Compound	Symmetry	Method	Remark	Mixing energy relative to AgZnInTe3 and AgZnInSe3 in the Cm structure [meV atom⁻¹]
Ag2Zn2In2Te3Se3	P1	LDA	doubtful: it includes the strain energy of another functional's geometry	8.405